First-principles data

MgPtPdGa (space group Pmmm) | MACE-MPA-0 (machine-learned potential) | polycrystalline shear modulus in the Voigt-Reuss-Hill approximation 48.38 GPa | E_VRH 129.3 GPa | Poisson's ratio (Voigt–Reuss–Hill average) 0.337 | polycrystalline longitudinal elastic wave velocity v_l 4.272 km/s | isotropic aggregate V_S 2.119 km/s | θ_D from elastic constants 285.6 K
Ag3BiS4 (space group I-42m) | PET-OMAD-S (machine-learned potential) | polycrystalline shear modulus in the Voigt-Reuss-Hill approximation 9.71 GPa | E_VRH 27.64 GPa | single-crystal elastic constant C11 66.62 GPa | single-crystal elastic constant C12 56.80 GPa | single-crystal elastic constant C13 56.17 GPa | single-crystal elastic constant C33 66.73 GPa
La4OsRhFe2Si8 (space group Cm) | MACE-MPA-0 (machine-learned potential) | polycrystalline shear modulus in the Voigt-Reuss-Hill approximation 66.03 GPa | E_VRH 163.8 GPa | maximum zone-centre phonon frequency ω_max of the modelled cell 381.1 1/cm | La2OsFeSi4–La2RhFeSi4 mixing energy (Amm2 endmembers as reference) 4.731 meV per atom | Poisson's ratio (Voigt–Reuss–Hill average) 0.240 | polycrystalline longitudinal elastic wave velocity v_l 5.424 km/s
Ba3Mg2Cu2Bi4 (space group P-3m1) | vdW-DF3-opt2 | polycrystalline shear modulus in the Voigt-Reuss-Hill approximation 24.31 GPa | E_VRH 60.30 GPa | single-crystal elastic constant C11 74.81 GPa | single-crystal elastic constant C12 26.23 GPa | single-crystal elastic constant C13 22.48 GPa | single-crystal elastic constant C33 59.36 GPa
Ba2AgTl4Al3 (space group P-4m2) | PET-OMat-S (machine-learned potential) | polycrystalline shear modulus in the Voigt-Reuss-Hill approximation 13.21 GPa | E_VRH 35.29 GPa | single-crystal elastic constant C11 52.68 GPa | single-crystal elastic constant C12 23.36 GPa | single-crystal elastic constant C13 29.72 GPa | single-crystal elastic constant C33 51.88 GPa
SrLi2Al3 (space group P6/mmm) | PET-MAD-S 1.6 (machine-learned potential) | polycrystalline shear modulus in the Voigt-Reuss-Hill approximation 33.19 GPa | E_VRH 78.11 GPa | single-crystal elastic constant C11 83.31 GPa | single-crystal elastic constant C12 23.10 GPa | single-crystal elastic constant C13 18.43 GPa | single-crystal elastic constant C33 76.58 GPa
Y2S2Se (space group Immm) | PBEsol | polycrystalline shear modulus in the Voigt-Reuss-Hill approximation 26.15 GPa | E_VRH 67.54 GPa | Poisson's ratio (Voigt–Reuss–Hill average) 0.291 | polycrystalline longitudinal elastic wave velocity v_l 4.715 km/s | isotropic aggregate V_S 2.559 km/s
PdAgCuSe4 (space group Imma) | MACE-MPA-0 (machine-learned potential) (remark: doubtful: it relaxed to a cell whose proportions differ from the given one's by over 8%) | polycrystalline shear modulus in the Voigt-Reuss-Hill approximation 9.67 GPa | E_VRH 27.65 GPa | Poisson's ratio (Voigt–Reuss–Hill average) 0.430 | polycrystalline longitudinal elastic wave velocity v_l 3.493 km/s | isotropic aggregate V_S 1.225 km/s | θ_D from elastic constants 148.3 K
CaAuN (space group P4_2/mmc) | PET-MAD-S 1.6 (machine-learned potential) | polycrystalline shear modulus in the Voigt-Reuss-Hill approximation 44.94 GPa | E_VRH 116.0 GPa | single-crystal elastic constant C11 269.1 GPa | single-crystal elastic constant C12 68.18 GPa | single-crystal elastic constant C13 31.06 GPa | single-crystal elastic constant C33 113.8 GPa
PdCoNi2B4 (space group Pm) | PET-OMat-S (machine-learned potential) | polycrystalline shear modulus in the Voigt-Reuss-Hill approximation 91.68 GPa | E_VRH 245.1 GPa | Poisson's ratio (Voigt–Reuss–Hill average) 0.337 | polycrystalline longitudinal elastic wave velocity v_l 6.893 km/s | isotropic aggregate V_S 3.420 km/s | θ_D from elastic constants 557.0 K
Ti2TaMoC4 (space group P2/m) | PET-OMat-S (machine-learned potential) | polycrystalline shear modulus in the Voigt-Reuss-Hill approximation 187.6 GPa | E_VRH 463.0 GPa | Poisson's ratio (Voigt–Reuss–Hill average) 0.234 | polycrystalline longitudinal elastic wave velocity v_l 8.055 km/s | isotropic aggregate V_S 4.748 km/s | θ_D from elastic constants 715.5 K
Cd2Sc3AlO8 (space group R-3m) | SevenNet-l3i5 (machine-learned potential) | polycrystalline shear modulus in the Voigt-Reuss-Hill approximation 55.10 GPa | E_VRH 146.4 GPa | single-crystal elastic constant C11 240.8 GPa | single-crystal elastic constant C12 116.2 GPa | single-crystal elastic constant C13 88.37 GPa | single-crystal elastic constant C33 219.1 GPa
Zr2PtPdAl2 (space group P-6m2) | PET-OMAD-S (machine-learned potential) | polycrystalline shear modulus in the Voigt-Reuss-Hill approximation 47.61 GPa | E_VRH 127.8 GPa | single-crystal elastic constant C11 241.3 GPa | single-crystal elastic constant C12 114.6 GPa | single-crystal elastic constant C13 102.5 GPa | single-crystal elastic constant C33 145.0 GPa
Al (space group Fm-3m) | PET-OMat-S (machine-learned potential) | polycrystalline shear modulus in the Voigt-Reuss-Hill approximation 26.90 GPa | E_VRH 72.19 GPa | single-crystal elastic constant C11 104.8 GPa | single-crystal elastic constant C12 61.78 GPa | single-crystal elastic constant C44 31.21 GPa | Poisson's ratio (Voigt–Reuss–Hill average) 0.342; vs lab value: shear modulus = 27 GPa (99.5% pure), Young's modulus = 70.6 GPa (99.5% purity), C11 = 107.3 GPa (fcc, single crystal, 298 K), C12 = 61.3 GPa (fcc), C44 = 28.5 GPa (single crystal, 293 K, ultrasonic), Poisson's ratio = 0.34 (bulk)
SrMgTi2SnO8 (space group Cm) | rigid-ion Morse (force field) | polycrystalline shear modulus in the Voigt-Reuss-Hill approximation 33.52 GPa | E_VRH 85.77 GPa | Poisson's ratio (Voigt–Reuss–Hill average) 0.279 | polycrystalline longitudinal elastic wave velocity v_l 5.029 km/s | isotropic aggregate V_S 2.782 km/s | θ_D from elastic constants 388.5 K
Hf6Ge2N (space group P-31m) | PET-MAD-S 1.6 (machine-learned potential) | polycrystalline shear modulus in the Voigt-Reuss-Hill approximation 48.07 GPa | E_VRH 126.9 GPa | single-crystal elastic constant C11 172.2 GPa | single-crystal elastic constant C12 71.45 GPa | single-crystal elastic constant C13 89.83 GPa | single-crystal elastic constant C33 222.4 GPa